Simulation summary

Calculations on Ag6AlF12 (R-3) with r2SCAN meta-GGA yield a magnetisation μ_0M of 0.13 T and a degree of spin polarisation at the Fermi energy of -100 %.

With r2SCAN meta-GGA, we obtain for orthorhombic IrLa4Ge3 (Pmm2) a magnetisation μ_0M of 0.046 T and a degree of spin polarisation at the Fermi energy of 10 %.

Calculations on HfNi8 (I4/mmm) with r2SCAN meta-GGA yield a magnetisation μ_0M of 0.39 T and a degree of spin polarisation at the Fermi energy of -70 %.

Calculations on rhombohedral Al2ScY4 (R-3m) with r2SCAN meta-GGA yield a magnetisation μ_0M of 0.13 T and a degree of spin polarisation at the Fermi energy of 46 %.

With r2SCAN+U+rVV10, we obtain for Cs2CrCl4F2 (C2/m) a magnetisation μ_0M of 0.10 T.

With r2SCAN+U, we obtain for CuNi2(PO4)2 (P21/c) a magnetisation μ_0M of 0.25 T.

Calculations on tetragonal Al4Ni15W (P4/mmm) with r2SCAN meta-GGA yield a magnetisation μ_0M of 0.11 T and a degree of spin polarisation at the Fermi energy of -51 %.

Calculations on monoclinic Pu2PaK3S6 (C2/m) with r2SCAN+rVV10 yield a magnetisation μ_0M of 0.44 T and a degree of spin polarisation at the Fermi energy of 100 %.

With r2SCAN meta-GGA, we obtain for 9R-barium rhodate a magnetisation μ_0M of 0.17 T and a degree of spin polarisation at the Fermi energy of -100 %.

With r2SCAN+U+rVV10, we obtain for CsMnSbCl6 (P312) a magnetisation μ_0M of 0.19 T.

With r2SCAN+U, we obtain for rhombohedral Ni2CuGeO6 (R3) a magnetisation μ_0M of 0.12 T and a degree of spin polarisation at the Fermi energy of 100 %.

Calculations on cubic PtCs4H6 (Im-3m) with r2SCAN+rVV10 yield a magnetisation μ_0M of 0.052 T and a degree of spin polarisation at the Fermi energy of 70 %.

With r2SCAN+rVV10, we obtain for monoclinic UMgNa2Se4 (P2/m) a magnetisation μ_0M of 0.12 T.

Calculations on orthorhombic InCuNi14 (Amm2) with r2SCAN meta-GGA yield a magnetisation μ_0M of 0.59 T and a degree of spin polarisation at the Fermi energy of -67 %.

Calculations on triclinic C14H24Cu2O18 (P-1) with r2SCAN+rVV10 yield a magnetisation μ_0M of 0.045 T.

With r2SCAN meta-GGA, we obtain for Y5Si2Se2 (Cmce) a magnetisation μ_0M of 0.10 T and a degree of spin polarisation at the Fermi energy of -12 %.